[r2SCAN] Fe2Rh4Ir3 (space group C2/m, no. 12): net spin moment = 0.00 μB per atom
[r2SCAN] MoGa2SbO8 (space group Cmmm, no. 65) (remark: not the ground state; doubtful: two programs disagree under PBEsol): max. atomic spin moment m_s = 0.875 μB
[r²SCAN+rVV10] Sr5Bi2Te2S6 (space group P-3m1, no. 164): rms vibrational amplitude of strontium in the c direction at 298 K = 0.095 Å, √⟨u_⊥c²⟩ of Sr at 298 K = 0.090 Å, rms vibrational amplitude of bismuth in the c direction at 298 K = 0.131 Å, √⟨u_⊥c²⟩ of Bi at 298 K = 0.111 Å, rms vibrational amplitude of tellurium in the c direction at 298 K = 0.114 Å, √⟨u_⊥c²⟩ of Te at 298 K = 0.104 Å
[PBE0] bixbyite Y2O3, Si–H complex (Si_Y–H_i): pairing energy (energy cost of separating the pair) for Si_Y^{•} + H_i^{•} ⇌ (Si_Y-H_i)^{••} = 0.39 eV, pairing energy (energy cost of separating the pair) for Si_Y^{•} + H_i′ ⇌ (Si_Y-H_i)^{×} = 0.25 eV
[r²SCAN+rVV10 shifted to the HSE06 gap] K2PbBeBr6 (space group R3, no. 146): direct absorption edge (α = 1 μm⁻¹) = 4.74 eV, calculated excess of the optical onset over the energy gap = 0.10 eV, direct absorption edge (α = 10 μm⁻¹) = 4.82 eV, direct-transition absorption coefficient α(589 nm) = 0.00 per μm, maximum theoretical PV efficiency for a 0.5-micrometer-thick absorber (direct absorption only) = 0.0 %
[r²SCAN+D3(BJ)] C2N2Te2 (space group P212121): average electron effective mass = 1.78 m_e
[r2SCAN] TiRhAs (space group Pnma, no. 62): real part of the relative permittivity at 633 nm = 6.0, imaginary part of the relative permittivity at 633 nm = 26
[r²SCAN+rVV10] Sr2RhSi (space group R3m, no. 160): formation energy = -0.57 eV per atom